compound; space group; method; remark; result
Cs2AuCuTe2; C2/m, No. 12; DFT-LDA; -; "unit cell volume 426.5 Å³; number of formula units Z 2"
Hf2ZrMoSi2; Fmm2, No. 42; r2SCAN meta-GGA; -; unit cell volume (24 atoms) 420.2 Å³
Hf4TiVN4; Cm, No. 8; r2SCAN meta-GGA; -; "unit cell volume 254.9 Å³; number of formula units Z 2"
Bi(HSeO3)(SeO3); Cc, No. 9; r2SCAN+rVV10; -; "unit cell volume (Z = 4) 565.6 Å³; volume per atom 14.14 Å³"
ordered InP0.6Sb0.4; I-4m2, No. 119; r2SCAN meta-GGA; -; unit cell volume (20 atoms) 585.8 Å³
ordered In0.6Ga0.4N; R3m, No. 160; r2SCAN meta-GGA; -; unit cell volume (hexagonal axes, 30 atoms) 416.7 Å³
Rb5Li6B11O22; C2, No. 5; rev-vdW-DF2; -; "unit cell volume 1096 Å³; number of atoms in the cell 88"
BaSrZnTeO6; Cm, No. 8; r2SCAN meta-GGA; -; "unit cell volume 261.3 Å³; number of atoms in the cell 20"
Tm3Eu2Pt3; P6_3/mcm, No. 193; PBE+U; -; "unit cell volume (Z = 2) 395.2 Å³; volume per atom 24.70 Å³"
M-YNbO4; -; DFT (PBE); -; "unit cell volume 301.8 Å³; number of atoms in the cell 24"
Sr3NBi; P6_3/mmc, No. 194; MACE-MPA-0+D3(BJ) (machine-learned potential); -; "unit cell volume 287.3 Å³; number of formula units Z 2"
Rb3CmP2S8; P2_1, No. 4; r2SCAN+rVV10; -; "unit cell volume 739.5 Å³; number of atoms in the cell 28"
Ag2Au7Cu; Pm, No. 6; EAM (force field); -; unit cell volume (Z = 1) 164.0 Å³
olivine-type LiMgAsO4; -; HSE06 hybrid DFT; -; unit cell volume (28 atoms) 303.2 Å³
Mg5ZnS4Te2; P3m1; HSE06 hybrid DFT; -; "unit cell volume 305.4 Å³; number of formula units Z 1"
CdAs2O6; P-31m, No. 162; PET-OMat-S (machine-learned potential); -; "unit cell volume 104.8 Å³; number of atoms in the cell 9"
Lu4SiGeS2; Cmmm, No. 65; r2SCAN meta-GGA; -; "unit cell volume 343.9 Å³; number of atoms in the cell 16"
15R-ZnS; -; PET-OMAD-S (machine-learned potential); -; "unit cell volume (hexagonal axes, 30 atoms) 576.8 Å³; volume per atom 19.23 Å³"
TlBiTe2; R-3m; r2SCANh; -; "unit cell volume (hexagonal axes) 426.7 Å³; number of atoms in the cell 12"
Sn2SeS; P4/mmm, No. 123; WC; -; "unit cell volume 99.71 Å³; number of formula units Z 1"
BaSrHfZrO6; F-43m, No. 216; DFT (PBEsol); -; "unit cell volume 567.8 Å³; number of formula units Z 4"
Li5Ir6Al; Immm, No. 71; PET-OMat-S (machine-learned potential); -; unit cell volume (24 atoms) 298.5 Å³
ThDy; Pm-3m; SevenNet-0 (machine-learned potential); not the ground state; unit cell volume (2 atoms) 63.52 Å³
NaBa3Nd3Si6O20; Ama2; r2SCAN meta-GGA; -; unit cell volume (Z = 4) 2018 Å³
NiRu8; I4/mmm, No. 139; DFT (PBEsol); -; unit cell volume (18 atoms) 235.4 Å³
TaWMo2Si8; Cmm2, No. 35; DFT (PBEsol); -; unit cell volume (Z = 2) 326.0 Å³
P4S6Br6; R3, No. 146; r2SCAN+D4; -; unit cell volume (hexagonal axes, Z = 3) 1543 Å³
Cr3FeCo4; I4/mmm, No. 139; DFT (PBEsol); doubtful; "unit cell volume 166.5 Å³; number of formula units Z 2"
In2Ta4N5; P-6m2, No. 187; r2SCAN+rVV10; -; "unit cell volume (Z = 1) 142.3 Å³; volume per atom 12.94 Å³"
NiAs-type PtPb; -; r2SCAN0; -; unit cell volume (Z = 2) 86.52 Å³
Al2S3; Cm, No. 8; r2SCAN meta-GGA; -; "unit cell volume (Z = 2) 218.2 Å³; volume per atom 21.82 Å³"
La4ZnAl2; R-3m, No. 166; PET-OMAD-S (machine-learned potential); -; "unit cell volume (hexagonal axes) 600.5 Å³; number of atoms in the cell 21"